Formula  Space group  System  Functional  Fermi-referenced EB [eV]  Chemical shift of the core level [eV]  Initial-state core-level shift [eV]  BE shift due to core-hole screening [eV]
A15 Mo3Pt  Pm-3n  Mo 3d core level, reference: molybdenum, in space group 229  r²SCAN  227.52  -0.38  -0.14  -0.24